{"formula": "galaxite (manganese(II) aluminate)", "xc": "DFT-PBE", "volume of the unit cell [Å³]": 564.1, "number of atoms in the cell": 56}
{"formula": "GeSiTe3", "sg": "P21/c", "xc": "r²SCAN+rVV10", "volume of the unit cell [Å³]": 624.0, "number of atoms in the cell": 20, "volume per atom [Å³]": 31.20}